Calculated properties

Ga<sub>7</sub>Cu<sub>2</sub>Co (space group P4/mnc) by DFT-r2SCAN => bulk modulus B 109 GPa
CsAs<sub>4</sub>F<sub>13</sub> (space group I-4) by DFT-r2SCAN => bulk modulus B 16 GPa
Sb<sub>3</sub>AsS<sub>2</sub>Se<sub>4</sub> (space group Cm) by PET-OMat-S+D3(BJ) (machine-learned potential) => bulk modulus B 35 GPa
GaInZnS<sub>4</sub> (space group I-4) by DFT-r2SCAN => bulk modulus B 44 GPa
MoSc<sub>3</sub>O<sub>6</sub> (space group R-3) by r2SCAN+U => bulk modulus B 185 GPa
Al<sub>4</sub>MnCdSe<sub>8</sub> (space group P-4) by r2SCAN+rVV10 => bulk modulus B 41 GPa
LaAsP<sub>4</sub> (space group P2<sub>1</sub>/m) by DFT-r2SCAN => bulk modulus B 60 GPa
Mo<sub>3</sub>W (space group P4/mmm) by DFT-r2SCAN => bulk modulus B 285 GPa
AgNi (space group Pmma) by EAM (force field) => bulk modulus B 125 GPa
Zn<sub>4</sub>Mn<sub>12</sub>CN<sub>3</sub> (space group P4/mmm) by DFT-r2SCAN => bulk modulus B 126 GPa
Mo<sub>8</sub>WV<sub>3</sub> (space group Immm) by DFT-r2SCAN => bulk modulus B 259 GPa
Be<sub>2</sub>ZnSi<sub>3</sub>N<sub>6</sub> (space group Cm) by DFT-r2SCAN => bulk modulus B 226 GPa
FePd2F8 (space group C2/m) by r2SCAN+U => bulk modulus B 54 GPa
AgMnZr<sub>2</sub> (space group P4/mmm) by DFT-r2SCAN => bulk modulus B 95 GPa
ZnNi<sub>4</sub>Hf (space group F-43m) by DFT-r2SCAN => bulk modulus B 194 GPa
Lu<sub>2</sub>SCl<sub>4</sub> (space group Pnna) by DFT-r2SCAN => bulk modulus B 11 GPa
Ag<sub>3</sub>Pd<sub>2</sub>Sr (space group P6/mmm) by DFT-r2SCAN => bulk modulus B 89 GPa
Zn<sub>2</sub>AuSc<sub>2</sub> (space group I4mm) by DFT-r2SCAN => bulk modulus B 96 GPa
Au<sub>4</sub>YCa<sub>2</sub>Ba (space group R-3m) by DFT-r2SCAN => bulk modulus B 41 GPa
La3CoIn (space group P63/mmc) by DFT-r2SCAN => bulk modulus B 43 GPa
GaAgCa<sub>2</sub>F<sub>8</sub> (space group Cmmm) by DFT-r2SCAN => bulk modulus B 74 GPa
MoNb<sub>3</sub>N<sub>4</sub> (space group P-6m2) by DFT-r2SCAN => bulk modulus B 342 GPa
CoMo<sub>15</sub> (space group Pm-3m) by EAM (force field) => bulk modulus B 244 GPa
IrCuZn4Si2 (space group P-6m2) by PET-OMAD-S (machine-learned potential) => bulk modulus B 128 GPa